Computed values

r²SCAN+D4 run on orthorhombic germanium monoxide [Pnma] finished: volume of the conventional unit cell = 125.0 Å³, number of formula units Z = 4, volume per atom = 15.62 Å³
HSE06 hybrid DFT run on orthorhombic NbW2Ta [Immm] finished: volume of the conventional unit cell = 133.3 Å³, number of atoms in the cell = 8, volume per atom = 16.66 Å³
DFT (PBEsol) run on GaP [P4/mmm] finished: volume of the unit cell = 31.69 Å³, number of atoms in the cell = 2, volume per atom = 15.85 Å³
DFT (PBEsol) run on tetragonal HfZrInAl [P4mm] finished: volume of the unit cell = 79.03 Å³, number of atoms in the cell = 4